We ran r2SCAN+U on AgCoAsO₄ [I-4] and found that its mean Bader basin volume (Ag) is 21.1 Å³, its mean Bader basin volume (Co) is 11.9 Å³, its mean Bader basin volume (As) is 7.5 Å³ and its mean Bader basin volume (O) is 15.9 Å³.
We ran DD-RSH-CAM on the Se_{As} defect in Ga₂Al₂As₂O₉ [Pbam] and found that its transition level above valence band (+1/-1) is 3.99 eV, its transition level below conduction band (+1/-1) is 2.33 eV, its transition level above valence band (-1/-3) is 4.63 eV and its transition level below conduction band (-1/-3) is 1.69 eV.
We ran r2SCAN+rVV10 on recoil-free γ-ray resonance absorption by tin-119 in K₆Sn₃As₅ [Pmmn] and found that its mean isomer shift against CaSnO3 or SnO2 is 1.97 mm/s.
We ran DFT-r2SCAN on Y₂PtS [R-3m] and found that its energy above hull is 83 meV/atom, its cohesive energy is 5.94 eV/atom, its density is 7.30 g/cm³ and its formation energy with spin-orbit coupling is -1.713 eV/atom.
We ran DFT-r2SCAN on Ca₂Mg₂Zn₁₅ [R-3m] and found that its states at the Fermi level per eV per atom of its element (Ca 3d) is 0.67 and its states at the Fermi level per eV per atom of its element (Zn 3d) is 0.008.
We ran DFT-PBEsol on SrSnO₃ [R-3c] and found that its mean electronic relative permittivity is 4.463 and its long-wavelength refractive index (mean over directions) is 2.113.
When MgTiPtPd [F-43m] is calculated with r2SCAN+SOC, the formation energy is -0.80 eV/atom.
When C₈H₁₆Au₂N₈Ni [C2/m] is calculated with r2SCAN+rVV10, the hole mass (along b) is 8.6 m_e and the hole mass (at 16° from the normal to the ab plane) is 14 m_e.
We ran r2SCAN with HSE06 band edges on the O_{F} defect in SrTaF₇ [P2₁/m] (Wyckoff 4f, x = 0.19, y = 0.08, z = 0.64) and found that its unpaired electrons (charge +2) is 1, its unpaired electrons (charge +1) is 0.00, its unpaired electrons (charge 0) is 1 and its unpaired electrons (charge -1) is 0.00.
We ran rev-vdW-DF2 on MgTiCuZn [F-43m] and found that its formation energy is -0.10 eV/atom.
When Pd₈AlP₂ [C2/m] is calculated with DFT-r2SCAN, the interband ε2 (0.5 eV) is 86, the interband ε2 (0.75 eV) is 51, the interband ε2 (1 eV) is 34, the interband ε2 (1.25 eV) is 27, the interband ε2 (1.5 eV) is 25 and the interband ε2 (2 eV) is 17.
When Ir₈Ge [I4/mmm] (+3% equibiaxial strain in (110)) is calculated with DFT-r2SCAN, the density of states within about 0.2 eV of the Fermi level is 1.103 states/eV per atom, the energy relative to the unstrained cell is 26.64 meV/atom and the mean in-plane stress, positive in tension is 9.225 GPa.